DFT results

| crystal | symmetry | method | computed direct QP gap (G₀W₀+SOC) [eV] | computed Eg,dir − Eg (G0W0+SOC) [eV] |
|---|---|---|---|---|
| InGa3N4 | P-43m | G0W0@r2SCAN (with r2SCAN's spin-orbit coupling added) | 2.29 | 0.00 |
| ZnGa2GeAs4 | I-42m | G0W0@r2SCAN (with r2SCAN's spin-orbit coupling added) | 1.23 | 0.00 |
| Al(SeO₄)F | C2/c | G0W0@r2SCAN (with r2SCAN's spin-orbit coupling added) | 7.71 | 0.00 |
| B3 magnesium monosulfide | - | G0W0@r2SCAN | 5.59 | 0.00 |